First-principles data

We ran r²SCAN on hexagonal Hf6MnGa2 [P-62m] and found that its total spin moment is 0.00 μB/formula unit.
When monoclinic CsAgBi2O4 [C2/m] is calculated with r²SCAN, the magnetic moment per formula unit is 0.00 μB.
We ran r²SCAN on rhombohedral TaNbC2 [R-3m] and found that its total spin moment is 0.00 μB/formula unit.
When hexagonal ThCu3 [P6_3/mmc] is calculated with r²SCAN, the total magnetic moment per formula unit is 0.00 μB.
We ran r²SCAN+rVV10 on CsCeS2 [P63/mmc] and found that its total spin moment is 1.0 μB per formula unit.
When Ba2CeMoS6 [P4/mmm] is calculated with GGA-PBE (remark: another spin order may be lower), the total spin moment is 1.43 μB/formula unit.
When monoclinic Ca2RuNbO6 [C2/m] is calculated with r²SCAN (remark: another spin order may be lower), the total magnetic moment is 1.0 μB per formula unit.
We ran optB86b-vdW on rhombohedral Si6HBr [R3m] and found that its M_tot per f.u. is 0.00 Bohr magnetons.
When cubic CoGe [Pm-3m] is calculated with revPBE, the total spin moment is 0.79 μB/formula unit.
We ran r²SCAN on SrMg4O5 [Cmc21] and found that its magnetic moment per formula unit is 0.00 μB.
We ran SCAN on Zn3NiO4 [Cmmm] (remark: not the ground state) and found that its magnetic moment is 2.0 μB per formula unit.
We ran HSE on trigonal CrCdO6I [P312] (remark: other calculations of this phase find no net moment) and found that its net magnetic moment is 3.00 μB per formula unit.
We ran HISS on Heusler MnCo2Ge and found that its magnetic moment is 7.88 μB per formula unit.
When triclinic SmWO3N [P-1] is calculated with r²SCAN (remark: 4f moments left out), the net magnetic moment is 0.00 μB per formula unit.
When monoclinic Ba2Co(PO4)2 [P2_1/c] is calculated with r²SCAN+U, the M_tot per f.u. is 0.00 Bohr magnetons.
We ran r²SCAN+rVV10 on cubic BaF2 [Fm-3m] and found that its total spin moment per formula unit is 0.00 μB.
When tetragonal AgZn2GaS4 [I-4] is calculated with r²SCAN, the magnetic moment per formula unit is 0.00 μB.
We ran r²SCAN on SrBiGaTiO6 [Pm] and found that its net magnetic moment is 0.00 μB/formula unit.
We ran r²SCAN on orthorhombic Ba2ZnAs2 [Ibam] and found that its total spin moment is 0.00 μB/formula unit.
When triclinic La16TbIr15O48 [P-1] is calculated with r²SCANh (remark: 4f moments left out), the magnetic moment is 0.00 μB/formula unit.
When orthorhombic LuGaGe [Cmcm] is calculated with r²SCAN, the magnetic moment is 0.00 μB per formula unit.
When Lu2CoAl3 [P63/mmc] is calculated with r²SCAN, the magnetic moment is 0.00 μB per formula unit.
When tetragonal TiCoPtZn [I-4m2] is calculated with HSE, the net moment per formula unit is 0.00 μB.
When monoclinic C3O3N3Cl3 [C2] is calculated with r²SCAN+D4, the magnetic moment per formula unit is 0.00 μB.